Calculated properties

Crystal	Symmetry	Functional	Result
Rb2SnAs2	Ibam	r²SCAN	unit cell volume (20 atoms) 738.2 Å³
Hg2BC2	I4/mmm	MS-B86bl	conventional cell volume 141.8 Å³; number of formula units Z 2
Ba2Pd2Au15	R-3m	r²SCAN	unit cell volume (hexagonal axes) 1145 Å³; number of formula units Z 3; volume per atom 20.08 Å³
magnesium polonide (MgPo)	F-43m	r2SCAN+rVV10	cell volume V (Z = 4) 290.9 Å³
Zn5In2Te8	C2	r2SCAN+rVV10	unit cell volume 918.3 Å³; number of atoms in the cell 30
Be3CoO4	I-42m	PBEsol+U	conventional cell volume 127.2 Å³; number of atoms in the cell 16; volume per atom 7.950 Å³
NbAu2	P6/mmm	revPBE+D3	unit cell volume (3 atoms) 49.89 Å³; volume per atom 16.63 Å³
Hf3CN2	I4/mmm	r²SCAN	volume of the unit cell (Z = 2) 142.8 Å³